DFT results

r2SCAN gives Cs2NaAl3F12 in R-3m a volume of the unit cell (hexagonal axes, 54 atoms) of 778.7 Å³.

HSE06 predicts that MnNi2Pt9 in P-3m1 (remark: doubtful) has a volume of the unit cell of 176.8 Å³ and a number of formula units Z of 1.

r2SCAN predicts that GaSiO2 in P1 has a volume of the unit cell (80 atoms) of 1245 Å³.

revTPSS gives RuNi3Ge2Si2 in Pm a volume of the unit cell of 102.4 Å³, a number of formula units Z of 1 and a volume per atom of 12.80 Å³.

PBEsol predicts that PdPb2 in I4/mcm has a volume of the unit cell (Z = 4) of 275.0 Å³ and a volume per atom of 22.92 Å³.

r²SCAN+rVV10 predicts that Cs6SnO in R3m has a volume of the unit cell (hexagonal axes) of 1294 Å³ and a number of atoms in the cell of 24.

SevenNet-0 (machine-learned potential) gives Zn4OTe3 in P-43m a volume of the unit cell of 198.3 Å³ and a number of formula units Z of 1.

PBEsol gives antiperovskite Sc3InC in Pm-3m a volume of the unit cell of 91.48 Å³ and a number of atoms in the cell of 5.

BEEF-vdW predicts that V2W in Fmmm has a volume of the unit cell of 171.8 Å³, a number of atoms in the cell of 12 and a volume per atom of 14.32 Å³.

PET-OMat-S (machine-learned potential) gives TaWN2 in P-6m2 a volume of the unit cell of 42.77 Å³ and a number of atoms in the cell of 4.

r2SCAN gives pyrite palladium diselenide a volume of the unit cell (Z = 4) of 243.4 Å³ and a volume per atom of 20.28 Å³.

PBEsol predicts that alpha-titanium aluminium carbide 312 has a volume of the unit cell of 149.1 Å³ and a number of atoms in the cell of 12.

r2SCAN predicts that LaAg4Sc3S8 in P3m1 has a volume of the unit cell of 353.3 Å³, a number of atoms in the cell of 16 and a volume per atom of 22.08 Å³.

HSE06 predicts that CaZn5P4 in P-3m1 has a volume of the unit cell of 180.9 Å³ and a number of formula units Z of 1.

optPBE-vdW predicts that Sn7S2Se2Te3 in C2/m has a volume of the unit cell (Z = 2) of 835.0 Å³.

rev-vdW-DF2 predicts that CdSnS2 in P4mm has a volume of the unit cell of 97.47 Å³, a number of formula units Z of 1 and a volume per atom of 24.37 Å³.

PBE gives V4P in Pm-3m (remark: doubtful) a volume of the unit cell of 79.28 Å³ and a number of formula units Z of 1.

r²SCAN+rVV10 predicts that Sc3InS6 in R3 has a volume of the unit cell (hexagonal axes, 30 atoms) of 637.8 Å³.

r2SCAN gives Sr2Mg2In3 in Cmcm a volume of the unit cell (28 atoms) of 841.7 Å³.

PET-OMat-S (machine-learned potential) gives SnC8Si in Cm a volume of the unit cell of 165.8 Å³ and a number of formula units Z of 2.

r2SCAN predicts that Zr3TiMnRuO in F-43m has a volume of the unit cell (Z = 16) of 1799 Å³.

PBEsol predicts that omega-molybdenum has a volume of the unit cell of 46.89 Å³ and a number of atoms in the cell of 3.

PBEsol predicts that NbCoGe in F-43m has a volume of the unit cell of 179.4 Å³, a number of atoms in the cell of 12 and a volume per atom of 14.95 Å³.

r²SCAN+rVV10 predicts that C16H13IN2S in P-1 has a volume of the unit cell (66 atoms) of 729.3 Å³.

r2SCAN gives CaPd2Sn2 in C2/m a volume of the unit cell (Z = 2) of 228.6 Å³.

PBEsol predicts that Mg2AgAuIn2Te6 in P1 has a volume of the unit cell (Z = 1) of 396.4 Å³ and a volume per atom of 33.03 Å³.

PET-MAD-S 1.6+D3(BJ) (machine-learned potential) gives KClF6 in R-3 a volume of the unit cell (hexagonal axes, 24 atoms) of 324.2 Å³ and a volume per atom of 13.51 Å³.

r2SCAN predicts that Y4ZrSi in Pbcm has a volume of the unit cell of 682.1 Å³ and a number of formula units Z of 4.

PET-OMat-S+D3(BJ) (machine-learned potential) gives YScAlN3 in P3m1 a volume of the unit cell (Z = 1) of 67.43 Å³.

optB88-vdW gives C15 HfCo2 in Fd-3m a volume of the unit cell of 319.9 Å³ and a number of atoms in the cell of 24.

CHGNet 0.3.0 (machine-learned potential) gives hafnium zirconate in P4/mmm a volume of the unit cell of 66.75 Å³ and a number of atoms in the cell of 6.

PBEsol predicts that Ba2HfZrO6 in P4/mmm has a volume of the unit cell (10 atoms) of 145.3 Å³ and a volume per atom of 14.53 Å³.